strontium lanthanum tantalum oxide (Sr2LaTaO6) (No. 12) was studied in r²SCAN, where its Ta–O nearest-neighbor distance equals 2.00 Å, its La–O nearest-neighbor distance equals 2.37 Å and its Sr–O nearest-neighbor distance equals 2.51 Å.

Within HSEsol, ScTiCu4In2 (P4/mmm) is found to have a lowest q = 0 optical phonon frequency ν_opt (minus sign if imaginary) of 61.36 cm-1.

Within r²SCAN, Zr7Co2Rh2 (Imm2) is found to have a Zr–Co nearest-neighbor distance of 2.55 Å and a Zr–Rh nearest-neighbor distance of 2.67 Å.

barium calcium manganese oxide (Ba2CaMnO6) (No. 15) was studied in r2SCAN+U, where its modulus of rigidity equals 56.0 GPa, its Young's modulus equals 144 GPa, its lateral contraction ratio ν equals 0.29, its density equals 5.39 g/cm^3, its bulk modulus B equals 113 GPa and its universal elastic anisotropy index equals 0.37.

TiTaMoCo intermetallic (No. 216) was studied in r²SCAN, where its computed E_gap equals 0.00 eV.

Within r2SCAN+SOC, holes in cadmium chloride (CdCl2) (No. 166) is found to have a (PF/τ)_max (300 K) of 59 ×10¹⁰ W/(m K² s), a (PF/τ)_max (600 K) of 90 ×10¹⁰ W/(m K² s) and a (PF/τ)_max (900 K) of 98 ×10¹⁰ W/(m K² s).

manganese scandium titanium oxide (MnSc2TiO6) (No. 14) was studied in r2SCAN+U, where its incompressibility equals 124 GPa.

Ba2La(CO3)3F (No. 11) (T = 300 K) was studied in r²SCAN, where its cubic force at classical thermal amplitudes (% of harmonic) equals 14.

Holes trapped by the film itself in amorphous germanium-arsenic-selenium (20 at.% Ge, 30 at.% As and 50 at.% Se) was studied in HSE06 (remark: this method missed its lab check; a learned potential made the glass; often inside a band), where its spread (1σ) across sites of the vertical defect level above Ev for charge +1 to +2 equals 0.16 eV.

Within r²SCAN, the Si(100)/IrSi interface, with Er segregation is found to have a specific interface energy γi of 0.82 J m-2.

hafnium nickel phosphide (HfNi5P2) (No. 71) was studied in r²SCAN, where its Hf 5d partial density of states at the Fermi level per eV per Hf atom equals 0.60, its Ni 3d partial density of states at the Fermi level per eV per Ni atom equals 0.79 and its P 3p partial density of states at the Fermi level per eV per P atom equals 0.35.

Within r²SCAN, rubidium platinum neptunium oxide (Rb2Pt3NpO12) (No. 166) is found to have an average platinum spin moment with its induced spin polarisation included of 0.99 μB.

Within r²SCAN, SrNiH4 (Cmcm) is found to have a net magnetization of 0.00 Bohr magnetons per atom.

Within r2SCAN+rVV10, ordered Sb2Se2.25S0.75 (No. 2) is found to have an incompressibility of 26 GPa.

KIrCl2F4 (P42/mcm) was studied in r²SCAN, where its mean atoms-in-molecules (AIM) basin volume for K equals 21.2 Å^3, its mean atoms-in-molecules (AIM) basin volume for Ir equals 11.7 Å^3, its mean atoms-in-molecules (AIM) basin volume for Cl equals 28.8 Å^3 and its mean atoms-in-molecules (AIM) basin volume for F equals 16.5 Å^3.

Within HSE06+SOC, holes in Sr2Sn (Pnma) is found to have a S at carrier concentration 1e+18 cm⁻³ and T = 300 K of 429 μV K⁻¹, a S at carrier concentration 1e+19 cm⁻³ and T = 300 K of 238 μV K⁻¹, a S at carrier concentration 1e+20 cm⁻³ and T = 300 K of 91 μV K⁻¹ and a S at carrier concentration 1e+21 cm⁻³ and T = 300 K of 13 μV K⁻¹.